First-principles data

With SCAN, we obtain for rhombohedral ordered GeSe0.5Te0.5 in R-3m a cell volume (hexagonal axes) of 289.3 Å³ and a number of atoms in the cell of 12.
Calculations on Bi2LaInO6 in R3 with HSE06 yield a volume of the conventional unit cell (hexagonal axes, Z = 3) of 484.6 Å³ and a volume per atom of 16.15 Å³.
With r2SCAN, we obtain for monoclinic Bi2SrBaO2Se3 in Cm a volume of the conventional unit cell (18 atoms) of 466.7 Å³ and a volume per atom of 25.93 Å³.
Calculations on rhombohedral TiZrN2 in R-3m with r2SCAN yield a unit cell volume (hexagonal axes) of 129.5 Å³, a number of formula units Z of 3 and a volume per atom of 10.79 Å³.
With r2SCAN, we obtain for trigonal V4Ba9Sb2O24 in P-3m1 a unit cell volume (Z = 1) of 640.8 Å³ and a volume per atom of 16.43 Å³.
With PBEsol, we obtain for monoclinic AlCu2LaO4 in C2/m a conventional cell volume of 218.6 Å³ and a number of formula units Z of 2.
Calculations on orthorhombic LiNaTe in Pnma with r2SCAN+SOC yield a unit cell volume of 294.2 Å³ and a number of formula units Z of 4.
With r2SCAN, we obtain for monoclinic Ti4GeSi7 in C2 a unit cell volume of 341.0 Å³ and a number of formula units Z of 2.
With WC, we obtain for infinite-layer CuCaO2 a volume of the conventional unit cell of 46.37 Å³ and a number of atoms in the cell of 4.
Calculations on tetragonal ZnCoRhTa in I-4m2 with MACE-MPA-0 (machine-learned potential) yield a cell volume (8 atoms) of 112.0 Å³.
With PBE, we obtain for tetragonal Bi5NiHf10 in I422 a unit-cell volume (32 atoms) of 710.4 Å³.
Calculations on orthorhombic CuEr2KSe4 in Cmcm with r2SCAN yield a unit-cell volume of 800.3 Å³, a number of formula units Z of 4 and a volume per atom of 25.01 Å³.